Simulation summary

Compound; Symmetry; System; Functional; CIELAB a*; CIELAB b*; CIELAB chroma; Total solar absorptance of a smooth, flat surface [%]; Light transmittance τ_v of a layer of thickness 10 nm under daylight illumination [%]; Spectral bandwidth of optical hyperbolicity [eV]
Sr3Ag8TiNb3O13; C2, monoclinic; wavelength: 633, thickness: 10; r2SCAN+rVV10; 21; 28; 35; 53; 57; 1.15